First-principles data

CaReN2 [P4/mmm] was studied in DFT (r2SCAN), where its unscreened plasma frequency equals 6.67 eV, its rms Fermi velocity ⟨v_F²⟩^(1/2) equals 9.10 ×10⁵ m/s, its interconnect figure of merit ρλ equals 10.1 ×10⁻¹⁶ Ω m², its plasma frequency along the direction where it is lowest equals 4.65 eV, its maximum plasma frequency equals 7.48 eV and its ρ × λ (best axis) equals 7.99 ×10⁻¹⁶ Ω m². SnNb3O6 [P63/mcm] was studied in DFT (r2SCAN), where its Sn 5s partial density of states at the Fermi level per eV per Sn atom equals 0.003, its Sn 5p partial density of states at the Fermi level per eV per Sn atom equals 0.025, its Nb 4d partial density of states at the Fermi level per eV per Nb atom equals 0.64 and its O 2p partial density of states at the Fermi level per eV per O atom equals 0.070. Within RS-DDH, AuPbTeF [P4/nmm] is found to have a calculated lowest direct bandgap of 1.096 eV. Ir2Ti2Ca [I4/mmm] was studied in DFT (r2SCAN), where its volume per atom equals 19.4 Å³/atom. Fe6YCa2As6 [I4/mmm] was studied in DFT (r2SCAN), where its bulk modulus equals 70 GPa. Within PET-OMAD-S (machine-learned potential), RbTlAu2I4 [I222] (remark: without LO-TO splitting) is found to have a highest optical phonon frequency at Γ of 192 cm-1. Within DFT (r2SCAN), the TaTi3O8 (001) surface [P2] (terminated by 2 O over Ti, Ti, 2 O, 2 O and Ta, from the bulk band edges) is found to have an E_vac − E_VBM of 4.30 eV. Ba3Fe2O5Te [P4/mmm] was studied in DFT (r2SCAN), where its magnetization M equals 0.00 μB per atom. Ga2Ir2Ba [Fddd] was studied in DFT (r2SCAN), where its interband ε2 at 0.5 eV equals 55, its interband ε2 at 0.75 eV equals 37, its interband ε2 at 1 eV equals 25, its interband ε2 at 1.25 eV equals 20, its interband ε2 at 1.5 eV equals 21 and its interband ε2 at 2 eV equals 17. the Zn3Au3Ag2 (110) surface [P4mm] was studied in DFT (r2SCAN), where its surface formation energy equals 0.94 J/m². Co3VSc2 [P6_3/mmc] was studied in DFT (r2SCAN), where its EFG tensor eigenvalue Vzz for Sc equals 1.39 ×10²¹ V/m², its (Vxx − Vyy)/Vzz at the Sc site equals 0.00, its abs(CQ) for Sc equals 7.37 MHz, its frequency of the uppermost Sc NQR line equals 1.58 MHz, its EFG tensor eigenvalue Vzz for V equals -3.54 ×10²¹ V/m² and its (Vxx − Vyy)/Vzz at the V site equals 0.00. InTaSe4 [C2/m] was studied in r2SCAN+rVV10, where its DOS at EF equals 0.034 per eV per atom. Within DFT (r2SCAN), the (0001) surface of C14 TiCr2 [P63/mmc] (ending in 3 Cr over Ti) is found to have a work function of 4.86 eV. PdSe2S4Br2 [P-1] was studied in DFT (r2SCAN), where its electronic band gap at the r2SCAN level without SOC equals 1.33 eV. MgSr2P2 [Cmc2_1] was studied in hybrid DFT (HSE06), where its electronic dielectric constant equals 6.75, its refraction index equals 2.60, its birefringence equals 0.044, its sub-bandgap reflectance equals 0.197 and its high-frequency polarizability α∞ equals 20.9 Å³ per formula unit. Within HSE06 with spin–orbit coupling, holes in AgBO2 [Cc] is found to have a thermopower at 900 K for a doping level of 1e+18 cm⁻³ of 695 uV/K, a thermopower at 900 K for a doping level of 1e+19 cm⁻³ of 497 uV/K, a thermopower at 900 K for a doping level of 1e+20 cm⁻³ of 299 uV/K and a thermopower at 900 K for a doping level of 1e+21 cm⁻³ of 113 uV/K. the AlGaCdSiAs4 (100) surface [Pc] was studied in DFT (r2SCAN), where its surface formation energy equals 0.62 J/m². ZrCaN2 [R-3m] (pressure: 4 GPa) was studied in DFT (PBEsol), where its lowest q = 0 optical phonon frequency ν_opt (minus sign if imaginary) equals 158.9 cm-1. Within DFT (r2SCAN), ordered Zr0.5Ti0.5Nb [P4mm] is found to have a volume per atom of 19.2 Å³/atom. Within DFT (PBEsol), BeAg2SiTe4 [I-4] (temperature: 300) is found to have a phonon contribution to the thermal conductivity along c at 300 K (Peierls–Boltzmann equation, GGA-PBEsol) of 1.91 W/mK. Within HSE06 with spin–orbit coupling, electron carriers in NbBi3O7 [P-1] is found to have a thermopower at 300 K for a doping level of 1e+18 cm⁻³ of -664 uV/K, a thermopower at 300 K for a doping level of 1e+19 cm⁻³ of -466 uV/K, a thermopower at 300 K for a doping level of 1e+20 cm⁻³ of -271 uV/K and a thermopower at 300 K for a doping level of 1e+21 cm⁻³ of -94 uV/K. Within r2SCAN+rVV10, NbOI2Br [C2] is found to have a bulk modulus of 17 GPa. ZrLu15O24 [C2] was studied in DFT (r2SCAN), where its EFG tensor eigenvalue Vzz for Zr equals -7.53 ×10²¹ V/m², its (Vxx − Vyy)/Vzz at the Zr site equals 0.34, its abs(CQ) for Zr equals 32.1 MHz and its frequency of the uppermost Zr NQR line equals 9.41 MHz. Within DFT (r2SCAN), IrGaScFeO6 [P31m] is found to have a density of 6.97 g/cm^3, an E_hull (compound itself excluded from the hull) of 104 meV atom⁻¹ and a cohesive energy of the solid of 5.59 eV per atom.